Computed values

crystal & symmetry & system & method & largest shift of a host atom [Å] \\
\hline
FePd9Sn2 & P4/mmm & neutral O interstitial, 24-atom cell & GGA-PBEsol & 0.268 \\